DFT (LDA) run on Sc2MnCuIn4 in Amm2 (remark: another spin order may be lower) finished: magnetic moment = 2.37 μB per formula unit
r²SCAN+U run on triclinic ZnCo(PO4)(OH) in P-1 finished: magnetic moment per formula unit = 0.00 μB
hybrid DFT (HSE06) run on Sr2Ca2NF5 in Immm finished: total magnetic moment = 0.00 μB per formula unit
DFT (r2SCAN) run on monoclinic sodium lutetium copper sulfide Na7Lu8CuS16 in Cm finished: magnetic moment = 0.00 μB per formula unit
DFT (r2SCAN) run on Ba7Ir4 in I-43m finished: magnetic moment = 0.66 μB/formula unit
r²SCAN+rVV10 run on monoclinic TaSe3 (tantalum triselenide) in P21/m finished: net magnetic moment = 0.00 μB/formula unit
DFT (r2SCAN) run on Rb2PbCuF6 in I4/m finished: total spin moment per formula unit = 0.00 μB
r²SCAN+rVV10 run on monoclinic potassium lutetium hafnium oxide K2Lu2HfO6 in C2/m finished: magnetic moment = 0.00 μB/formula unit
DFT (r2SCAN) run on SrTaCu2As3 in P21/c finished: total spin moment = 0.00 μB/formula unit
hybrid DFT (HSE06) run on InO in I4/mmm finished: magnetic moment = 0.00 μB per formula unit
r²SCAN+rVV10 run on orthorhombic CsRbC2O4 in Pmc21 finished: total magnetic moment = 0.00 μB/formula unit
DFT (r2SCAN) run on hexagonal Ti-Ag compound TiAg2 in P6/mmm finished: total magnetic moment per formula unit = 0.00 μB
r²SCAN+rVV10 run on monoclinic Cs2RbAu(N3)2 in C2/m finished: total magnetic moment = 0.00 μB/formula unit
optB88-vdW+U run on CdMnSe2 in Pmm2 (remark: not the ground state) finished: magnetic moment = 5.0 μB/formula unit
AM05 run on rhombohedral MnCu2TeO6 in R3 finished: magnetic moment = 2.94 μB/formula unit
DFT (r2SCAN) run on tetragonal V-Mo-Al compound V14MoAl in P4/mmm finished: magnetic moment = 0.00 μB/formula unit
r²SCANh run on orthorhombic Nb6I13F in Aea2 finished: total magnetic moment = 0.00 μB per formula unit
v2-sregTM run on tetragonal Mn-In-Al compound MnInAl in P42/mmc (remark: not the ground state) finished: net magnetic moment = 1.90 μB/formula unit
DFT (r2SCAN) run on triclinic EuMoO4Br in P-1 finished: total magnetic moment = 6.19 μB per formula unit
BLYP run on spinel cadmium iron oxide (remark: in its own antiferromagnetic order) finished: magnetic moment per formula unit = 0.00 μB
DFT (r2SCAN) run on tetragonal Cu2AlBS4 in I-4 finished: total magnetic moment = 0.00 μB per formula unit
r²SCAN+rVV10 run on chalcopyrite-type copper iron diselenide finished: net magnetic moment = 0.00 μB per formula unit
DFT (r2SCAN) run on Mo2NiPt3 in Pmma finished: total magnetic moment = 0.00 μB per formula unit
hybrid DFT (HSE06) run on Pd6Ni in C2/m (remark: another spin order may be lower) finished: magnetic moment per formula unit = 3.35 μB